Calculated properties

Task: estimate the DFT (r2SCAN) result for barium magnesium molybdenum oxide (BaMgMo₂O₈) (P3̄m1, no. 164).
Answer: strongest infrared line 860 cm-1, strongest infrared line's intensity 4046 km/mol, total infrared intensity 7285 km/mol and highest polar longitudinal frequency 964 cm-1

Q: What does DFT (r2SCAN) give for Li3PdIn2O6 (C2/m)?
A: The net magnetic moment is 0.00 μB per atom.